compound, space group, method, result
yttrium rhodium telluride YRhTe, "F-43m, No. 216", r²SCAN + SOC, valence split off energy 0.26 eV; valence spin splitting 0.00 meV; conduction spin splitting 0.00 meV
Cs4S2H2Se, "I4/mmm, No. 139", r²SCAN + SOC, valence split off energy 0.24 eV; valence spin splitting 0.00 meV; valence spin splitting coefficient α 0.00 eV Å; conduction spin splitting 0.00 meV; conduction spin splitting coefficient α 0.00 eV Å
Zn2Cd2TeSe3, "C2, No. 5", r²SCAN + SOC, valence split off energy 0.50 eV; valence spin splitting 0.00 meV; conduction spin splitting 0.00 meV
spinel CdY2S4, -, r²SCAN + SOC, valence split off energy 0.091 eV; valence spin splitting 0.00 meV; valence spin splitting coefficient α 0.00 eV Å; conduction spin splitting 0.00 meV; conduction spin splitting coefficient α 0.00 eV Å
silver gold aluminum telluride AgAuAl2Te4, "I-4, No. 82", r²SCAN + SOC, valence split off energy 0.51 eV; valence spin splitting 24 meV; valence spin splitting coefficient α 0.41 eV Å; conduction spin splitting 0.00 meV; conduction spin splitting coefficient α 0.16 eV Å
silver rhodium fluoride Ag4RhF7, "F-43m, No. 216", r²SCAN + SOC, valence split off energy 0.21 eV; valence spin splitting 7 meV; conduction spin splitting 0.00 meV